BaF8Xe [No. 1] / DFT-r2SCAN / volume of the conventional unit cell 153.5 Å³ / number of formula units Z 1 / volume per atom 15.35 Å³